Computed values

Calculations on MgO₁₂Re₂Sr₄ (No. 166) with DFT-r2SCAN yield a high-frequency relative permittivity of 4.52, a frequency of the softest optical mode at the Brillouin-zone center of -95 1/cm and a maximum zone-center phonon frequency with LO-TO splitting of 869 1/cm.